Simulation summary

- Ba2Mn(HPO4)2(H2PO4)2 in P2_1/c: r2SCAN+U asymptotic Curie temperature -1.6 K
- Y2W2O7 in C2/m: r2SCAN+U asymptotic Curie temperature 4.5 K
- Tl2RuBr2F4 in P-1: r²SCAN asymptotic Curie temperature -32 K
- Ti5Sn2Sb in Pbam: r²SCAN asymptotic Curie temperature 58 K
- Rb2NaCuBr5 in Cmc21: r2SCAN+U+rVV10 asymptotic Curie temperature 29 K
- FeSnF6 in P-1: r2SCAN+U asymptotic Curie temperature -8.5 K
- CoMnTe in Cmcm: r²SCAN (remark: With all its spins parallel, the crystal lies 21 meV per spin above this order in r2SCAN+rVV10, which is far less than in the model. So its spins don't follow the model, and none of these values can be relied on) asymptotic Curie temperature -1260 K
- MgMn5Br12 in C2/m: r2SCAN+U+rVV10 asymptotic Curie temperature 2.7 K
- YCoZn2 in Cmcm: r²SCAN asymptotic Curie temperature 303 K
- Li3GdAt6 in C2: r2SCAN+rVV10 asymptotic Curie temperature -0.91 K
- Mg2VNi3Bi3 in Cc: r²SCAN asymptotic Curie temperature -481 K
- Y8PtZn2 in C2/m: r²SCAN asymptotic Curie temperature 35 K
- Rb2NaCoF6 in Immm: r2SCAN+U asymptotic Curie temperature -5.7 K
- MnP2S6 in C2/c: r²SCAN asymptotic Curie temperature -67 K
- Mn2PtS6 in C2/m: r2SCAN+rVV10 asymptotic Curie temperature 96 K
- Ni2MnCl6 in C2/m: r2SCAN+U+rVV10 asymptotic Curie temperature 5.3 K
- Fr2KMoF6 in Fm-3m: r2SCAN+U asymptotic Curie temperature -1.1 K
- Na2Mn2Cl7 in C2/m: r2SCAN+U+rVV10 asymptotic Curie temperature 775 K
- ScFeRhSi2 in I-4m2: r²SCAN (remark: The state that began with all its spins parallel has lost its moments, and lies 30 meV per spin above this order in r2SCAN, which is far less than parallel spins do in the model. So its spins don't follow the model, and none of these values can be relied on) asymptotic Curie temperature -484 K, spin-wave bandwidth 236 meV, maximum magnon velocity v_max 120 km/s
- Sr3Sc2IrO9 in P-3m1: r²SCAN asymptotic Curie temperature -323 K
- La2Cu2O5 in Cc: r²SCAN asymptotic Curie temperature -58 K
- Cu2CoB2O6 in P2_1/c: r2SCAN+U asymptotic Curie temperature 0.53 K
- CrTiAsO6 in P-31c: r2SCAN+U asymptotic Curie temperature -23 K
- AuS2O6F2 in P-1: r2SCAN+rVV10 asymptotic Curie temperature -40 K
- K2HgAuCl6 in C2/m: r2SCAN+rVV10 asymptotic Curie temperature -110 K
- KNaAgF6 in C2: r²SCAN asymptotic Curie temperature -0.29 K
- PdPt2F9 in C2: r²SCAN asymptotic Curie temperature 17 K
- Ba4Sn3MoO12 in I4/mmm: r2SCAN+U asymptotic Curie temperature -2.1 K
- Ti3NiPd2 in Cmmm: r²SCAN asymptotic Curie temperature 233 K
- CuN2F2 in C2/m: r2SCAN+rVV10 asymptotic Curie temperature -6.4 K
- Hg2NiTeO6 in R-3: r2SCAN+U asymptotic Curie temperature -38 K
- NaCu2ZrCl8 in P-1: r2SCAN+U+rVV10 asymptotic Curie temperature 387 K